Simulation summary

| crystal | space group | case | functional | remark | result |
|---|---|---|---|---|---|
| In4Rh2LaBa | Amm2 | - | r²SCAN | - | mean Bader charge on barium atoms 1.11 e; mean Bader charge on lanthanum atoms 1.39 e; mean Bader charge on rhodium atoms -1.12 e; mean Bader charge on indium atoms -0.07 e |
| B19 CdAu | - | (1 0 0) surface | r²SCAN | - | surface energy γ 0.79 J m-2 |
| YbVAs2O8 | C2/m | - | r2SCAN+U | - | unsigned quadrupole coupling constant (QCC) of As 36.0 MHz; maximum arsenic nuclear quadrupole resonance (NQR) frequency 18.0 MHz |
| ordered MgTe0.5Se0.5 | P3m1 | self-trapped hole (STH) | r2SCAN+rVV10 | no self-trapped carrier was found | E_trap 0.00 eV |
| AgKSbBr5 | C2/c | - | r2SCAN+rVV10 | - | average volume per atom 33.3 Å3/atom |
| Sn4ZnPd3Ba2 | P-4m2 | - | r²SCAN | - | D(E_F) 0.47 per eV per atom |
| MoTe2(001) [P21/m]/NdZn(110) [Pm-3m] junction | - | - | r2SCAN+rVV10 | - | separation work 1.35 J m-2; shortest nearest-neighbor distance across the interface 2.72 Å; ΔΦ (MoTe2 relative to NdZn) 1.45 eV |
| Al2MnHf | Cmcm | - | r²SCAN | - | mean Bader basin volume V_Bader of Hf 16.0 Å3; mean Bader basin volume V_Bader of Mn 21.2 Å3; mean Bader basin volume V_Bader of Al 14.5 Å3 |
| BaCu2Zn5 | Immm | - | r²SCAN | - | partial DOS of Ba 5d states at E_F per eV and Ba atom 1.00; partial DOS of Cu 3d states at E_F per eV and Cu atom 0.071; partial DOS of Zn 3d states at E_F per eV and Zn atom 0.007 |
| GaPt2Zn4Si | P-6m2 | - | r²SCAN | - | density of states N(E) averaged over approximately E_F ± 0.2 eV 0.145 states/eV per atom |
| Ti2Eu2O7 pyrochlore | - | - | r²SCAN | - | net spin moment 1.09 Bohr magnetons per atom |
| Ir2MoGa | P4/mmm | - | r²SCAN | - | mean Bader basin volume V_Bader of Ir 17.3 Å3; mean Bader basin volume V_Bader of Mo 12.5 Å3; mean Bader basin volume V_Bader of Ga 9.9 Å3 |